Na2PdSe2 (space group Cmc21, orthorhombic), V_Se^{0} center by r2SCAN -> vacancy-induced change in total magnetic moment 0.00 μ_B